First-principles data

crystal & space group & method & result \\
\hline
CaFeO$_5$P & C2/c, monoclinic & r2SCAN & unit cell volume 364.2 Å³; number of atoms in the cell 32; volume per atom 11.38 Å³ \\
NiNbAs & P$\bar{6}$2m, hexagonal & r2SCAN & cell volume V 127.6 Å³; number of atoms in the cell 9 \\